DFT results

Q: What does r2SCAN meta-GGA give for a neutral Pd vacancy in Y$_2$Pd (space group Pnma) (Pd-rich growth conditions)?
A: The unrelaxed formation energy is 2.95 eV.

Q: What does r2SCAN meta-GGA give for a neutral Mo vacancy in ordered W$_{0.75}$Mo$_{0.25}$ (space group P4/mmm) (Mo-rich growth conditions)?
A: The unrelaxed formation energy is 3.62 eV and the change of net moment is 0.0 μB.

Task: estimate the r2SCAN meta-GGA result for a neutral In vacancy in ZrNi$_4$In (space group F$\bar{4}$3m) (In-rich growth conditions).
Answer: unrelaxed formation energy 2.27 eV

Task: estimate the r2SCAN+rVV10 result for a neutral Sb vacancy in BiSbTe3 (space group R3m) (Sb-rich).
Answer: unrelaxed formation energy 1.72 eV

Q: What does r2SCAN meta-GGA give for a neutral Ag vacancy in Ag2HfF6 (space group P-62m) (Ag-rich)?
A: The unrelaxed formation energy is 1.94 eV and the change of net moment is 1 μB.

Q: What does r2SCAN meta-GGA give for a neutral Zr vacancy in ZrGeTe (space group P4/nmm) (Zr-rich)?
A: The unrelaxed formation energy is 4.47 eV and the change of net moment is 0.0 μB.

Q: What does r2SCAN meta-GGA give for a neutral Ca vacancy in Ca3SbO6 (space group R-3) (Ca-rich)?
A: The unrelaxed formation energy is 10.53 eV and the change of net moment is -4.2 μB.

Task: estimate the r2SCAN meta-GGA result for a neutral Ni vacancy in Zr$_2$NiP (space group P2$_1$/m) (Ni-rich growth conditions).
Answer: unrelaxed formation energy 1.88 eV

Q: What does r2SCAN meta-GGA give for a neutral La vacancy in La$_3$Ni$_3$Zn (space group Cmcm) (8f site at (0, 0.29, 0.1), La-rich conditions)?
A: The unrelaxed formation energy is 2.59 eV and the change of net moment is 0.0 μB.

Task: estimate the r2SCAN meta-GGA result for a neutral Co vacancy in CoPt3 (space group Pm-3m) (Co-rich).
Answer: unrelaxed formation energy 1.04 eV and change of net moment -3.4 μB

Task: estimate the r2SCAN meta-GGA result for a neutral Ta vacancy in Ta$_4$NbC$_4$ (space group I4/m) (Ta-rich growth conditions).
Answer: unrelaxed formation energy 5.04 eV

Q: What does r2SCAN meta-GGA give for a neutral Ca vacancy in calcium fluoride (space group Pnma) (Ca-rich growth conditions)?
A: The unrelaxed formation energy is 15.31 eV and the change of net moment is 2 μB.

Task: estimate the r2SCAN meta-GGA result for a neutral Fe vacancy in Fe5Si3 (space group P63/mcm) (site 4d at 1/3 2/3 0, Fe-rich) (remark: Another defect let the crystal relax to a form that is 3 meV per atom lower, so the crystal may be unstable, though in a metal so small a gain may come from the sampling of k-points).
Answer: unrelaxed formation energy 1.27 eV and change of net moment 2.2 μB

Q: What does r2SCAN meta-GGA give for a neutral Ir vacancy in iridarsenite (iridium diarsenide) (space group P2$_1$/c) (Ir-rich growth conditions)?
A: The unrelaxed formation energy is 4.74 eV and the change of net moment is 1 μB.

Q: What does r2SCAN+rVV10 give for a neutral Te vacancy in Cu$_2$ZrTe$_3$ (space group C2/m) (under Te-rich conditions, 4i site with fractional coordinates 0.42, 0, 0.64)?
A: The unrelaxed formation energy is 4.06 eV and the change of net moment is 0.0 μB.

Task: estimate the r2SCAN meta-GGA result for a neutral Ga vacancy in ordered FeGa$_{0.25}$Al$_{0.75}$ (space group Pmmm) (Ga-rich growth conditions).
Answer: unrelaxed formation energy 2.09 eV

Task: estimate the r2SCAN+rVV10 result for a neutral Al vacancy in BaAl2As2 (space group P21/c) (site 4e at 0.44 0.01 0.77, Al-rich).
Answer: unrelaxed formation energy 3.11 eV and change of net moment 0.9 μB

Task: estimate the r2SCAN meta-GGA result for a neutral Cu vacancy in delafossite CuGaO2 (space group R-3m) (Cu-rich).
Answer: unrelaxed formation energy 1.38 eV

Q: What does r2SCAN+rVV10 give for a neutral Se vacancy in ordered WSe$_{0.5}$S$_{1.5}$ (space group Pm) (Se-rich growth conditions)?
A: The unrelaxed formation energy is 3.15 eV and the change of net moment is 0.0 μB.

Task: estimate the r2SCAN+rVV10 result for a neutral Ga vacancy in Ga$_4$SnSb$_2$Te (space group I$\bar{4}$2m) (Ga-rich growth conditions).
Answer: unrelaxed formation energy 2.31 eV

Task: estimate the r2SCAN meta-GGA result for a neutral Zn vacancy in V$_2$Ru$_3$Zn (space group P4/mmm) (Zn-rich growth conditions).
Answer: unrelaxed formation energy 2.28 eV

Q: What does r2SCAN meta-GGA give for a neutral O vacancy in hexagonal lanthanum oxysulfide (O-rich growth conditions)?
A: The unrelaxed formation energy is 6.89 eV and the change of net moment is 0.0 μB.

Task: estimate the r2SCAN meta-GGA result for a neutral P vacancy in CaCuP$_2$O$_7$ (space group P2$_1$/c) (in the phosphorus-rich limit, 4e position at fractional coordinates 0.33, 0.2, 0.01).
Answer: unrelaxed formation energy 15.82 eV and change of net moment 1 μB

Task: estimate the r2SCAN meta-GGA result for a neutral N vacancy in WC-type niobium nitride (N-rich growth conditions).
Answer: unrelaxed formation energy 4.75 eV and change of net moment 0.0 μB